1. MoW2Co (Ama2): r2SCAN density of electronic states g(E) within roughly 0.4 eV on either side of the Fermi level 0.772 states/eV per atom, spin polarization P close to the Fermi level -20.55 %, max. Γ phonon freq. (computed cell) 289.8 cm⁻¹, maximum atom-resolved spin moment 1.680 μB, E_mix (ref. Mo3Co and W3Co, both Pm-3n) -2.813 meV/atom
2. BaScP2O8 (P-3m1), Sb_P, 1-in-6 replacement: r²SCAN+SOC density of electronic states g(E) within roughly 0.4 eV on either side of the Fermi level 0.707 states/eV per atom
3. Ti2AlC MAX phase (P63/mmc): vdW-DF-cx density of electronic states g(E) within roughly 0.4 eV on either side of the Fermi level 0.406 states/eV per atom
4. ordered Mg1.5Zn0.5Au (P4/mmm): HSE12s (remark: doubtful) density of electronic states g(E) within roughly 0.4 eV on either side of the Fermi level 0.234 states/eV per atom
5. NiAs-type ScTe (P6_3/mmc): rev-vdW-DF2 density of electronic states g(E) within roughly 0.4 eV on either side of the Fermi level 0.826 states/eV per atom
6. HfVS2Se2, neutral Se vacancy in a sheet, 36-atom cell: r2SCAN density of electronic states g(E) within roughly 0.4 eV on either side of the Fermi level 0.211 states/eV per atom, spin polarization P close to the Fermi level 95.30 %, net magnetic moment of the simulation cell (spin only) 8 μB, maximum atom-resolved spin moment 1.500 μB
7. Ti3Ir2NiIn2Si (Amm2), Pm order with 55% unlike pairs: PBEsol (remark: doubtful: a label or description may not fit the structure that was computed) density of electronic states g(E) within roughly 0.4 eV on either side of the Fermi level 0.521 states/eV per atom, energy relative to the ordered Amm2 structure 10.09 meV/atom
8. Ti3Ru (P4/mmm), Ta substituting for Ti (14-fold site), 1 in 24: HSE06 density of electronic states g(E) within roughly 0.4 eV on either side of the Fermi level 0.772 states/eV per atom